compound, space group, method, result
Sn4Ga2In5, #12, r2SCAN meta-GGA, volume of the unit cell 566.5 Å³; number of atoms in the cell 22
IrSc6Se2, #189, PET-OMAD-S (machine-learned potential), volume of the unit cell (9 atoms) 175.2 Å³
PdNbTi2, #225, HISS+SOC, cell volume 253.2 Å³; number of atoms in the cell 16
Sr2(CO3)(OH)2, Cmcm, HSE06+D3, unit cell volume (Z = 4) 522.0 Å³; volume per atom 13.05 Å³
Mn2O(AsO4), C2/c, r²SCAN+U, unit cell volume 396.8 Å³; number of atoms in the cell 32; volume per atom 12.40 Å³
Mg6S4SeTe, P3m1, DFT (PBEsol), unit-cell volume (Z = 1) 296.5 Å³
SnSi3, #156, DFT (PBEsol), unit cell volume 93.05 Å³; number of formula units Z 1
WTaC, #156, BLYP+SOC, unit cell volume (3 atoms) 41.42 Å³; volume per atom 13.81 Å³
ordered Mg0.25Hg0.75Se, #215, r²SCAN+rVV10, unit cell volume (8 atoms) 227.0 Å³
AuGaS2, Ibam, HSE06+D3, volume of the conventional unit cell 354.8 Å³; number of atoms in the cell 16
Sn2Pb4Sb2O13, #20, r2SCAN meta-GGA, unit cell volume (84 atoms) 1194 Å³
Na3LiC2O6, Cm, DFT (PBE), unit cell volume 290.4 Å³; number of atoms in the cell 24
V2Zn3O8, #166, DFT (PBEsol), "cell volume (hexagonal axes, Z = 3) 428.6 Å³"
SnSi2C3, P3m1, PET-OMat-S (machine-learned potential), unit-cell volume (6 atoms) 74.34 Å³; volume per atom 12.39 Å³
CrNaTe2, #166, DFT (PBE), "unit cell volume (hexagonal axes, Z = 3) 319.4 Å³"
CdAgF6, #2, r²SCAN+rVV10, conventional cell volume 108.1 Å³; number of formula units Z 1